DFT results

Within Meep, on r2SCAN, LaIr2B2 (Fddd) is found to have a contrast for dense lines and spaces on the mask of 97.7 % and a best focus (BF) difference between two pitches on the photomask of 5.6 nm.

Within PBEsol, Ru4NiPd3Si4 (I-42m) is found to have a lowest q = 0 optical phonon frequency ν_opt (minus sign if imaginary) of 16.64 cm⁻¹.

Within r2SCAN, RbBeF3 (P212121) is found to have a magnitude of CQ(Be) of 0.481 MHz and a highest ν_NQR(Be) of 0.260 MHz.

N-type carriers in Hf7ZrO16 (I-4m2) was studied in r2SCAN with spin–orbit coupling, where its thermopower at 900 K for a doping level of 1e+18 cm⁻³ equals -752 μV K⁻¹, its thermopower at 900 K for a doping level of 1e+19 cm⁻³ equals -553 μV K⁻¹, its thermopower at 900 K for a doping level of 1e+20 cm⁻³ equals -356 μV K⁻¹ and its thermopower at 900 K for a doping level of 1e+21 cm⁻³ equals -166 μV K⁻¹.

Ca3Sn (P63/m) was studied in r2SCAN, where its average imaginary part of the interband relative permittivity (800–2500 nm) equals 13.

TmPtAl (Pnma) was studied in r2SCAN, where its Fermi-level DOS including spin-orbit effects equals 0.39 per eV per atom.

Within r2SCAN, the magnesium-potassium pair (Mg_{Si}–K_{i}) in quartz (silicon dioxide) (P3221) (remark: the host may rearrange around Mg_Si–K_i(-3); Mg_Si–K_i(-3) may not be converged; at or just beyond a band edge in HSE06) is found to have an E(-1/-3) - E_VBM of 7.03 eV.

Within r2SCAN, CaY2Si2S8 (Cc) is found to have an energy separation ΔE to the next valence band of 0.00 eV.

N-type carriers in magnesium carbodiimide (MgCN2) (P63/mmc) was studied in HSE06 with spin–orbit coupling, where its maximum PF/τ at 300 K equals 15 ×10¹⁰ W/(m K² s), its maximum PF/τ at 600 K equals 46 ×10¹⁰ W/(m K² s) and its maximum PF/τ at 900 K equals 84 ×10¹⁰ W/(m K² s).

Ge4SnTe5 (Immm) was studied in PBEsol, where its lowest q = 0 optical phonon frequency ν_opt (minus sign if imaginary) equals -72.83 cm⁻¹.

AgIn5Se8 (C2) was studied in r2SCAN+rVV10, where its energy separation ΔE to the next valence band equals 0.06 eV.

Within r2SCAN, LaIrPtGa2 (P4/nmm) is found to have a formation energy of -0.98 eV/atom.

Within r2SCAN, Hf2NbTe2 (I4/mmm) is found to have an a-axis resistivity at 300 K of 28 μΩ cm and a resistivity parallel to c at 300 K of 190 μΩ cm.

Sr2Zn5Ge (Cmcm) was studied in r2SCAN, where its Zn–Zn nearest-neighbor distance equals 2.53 Å, its Zn–Ge nearest-neighbor distance equals 2.56 Å and its Sr–Zn nearest-neighbor distance equals 3.19 Å.

Within r2SCAN+rVV10, MnGeS4 (C2/m) is found to have an elastic constant C11 of 35.1 GPa, an elastic constant C12 of 19.0 GPa, an elastic constant C13 of 33.0 GPa, an elastic constant C22 of 162 GPa, an elastic constant C23 of 27.6 GPa and an elastic constant C33 of 121 GPa.

Within r2SCAN, Co2GeSi (P21) is found to have a Co–Si nearest-neighbor distance of 2.30 Å and a Co–Ge nearest-neighbor distance of 2.34 Å.